Computed values

orthorhombic V2PrCaO6 (space group Pmn2_1, #31) / PBE+U / unit cell volume: 236.6 Å³ / number of atoms in the cell: 20
orthorhombic Ni3Lu2B2C4 (space group Cmmm, #65) / PBE / unit cell volume: 208.8 Å³ / number of formula units Z: 2 / volume per atom: 9.490 Å³
Li3Zn (space group P-6m2) / optB88-vdW / unit cell volume (4 atoms): 66.51 Å³
trigonal AlMoN2 (space group P3m1, #156) / SevenNet-l3i5 (machine-learned potential) / cell volume V (4 atoms): 46.16 Å³
γ-GeTe (space group Pnma) / rVV10 (remark: doubtful: a label or description may not fit the structure that was computed) / unit-cell volume (Z = 4): 233.0 Å³
orthorhombic In4NPAs2 (space group Amm2, #38) / r2SCAN / volume of the conventional unit cell (16 atoms): 386.6 Å³
triclinic C18H12P4 (space group P-1, #2) / r2SCAN+D3(BJ) / volume of the unit cell: 427.3 Å³ / number of formula units Z: 1 / volume per atom: 12.57 Å³
Cu6Se3S (space group R3) / MACE-MPA-0 (machine-learned potential) / unit cell volume (hexagonal axes): 510.5 Å³ / number of atoms in the cell: 30